{"compound": "Hf2TiNb3O9N3", "space_group": "P21", "system": "gap: HSE06, wavelength: 589, thickness: 500", "method": "r²SCAN", "calculated EP at the smallest direct gap [eV]": 0.38}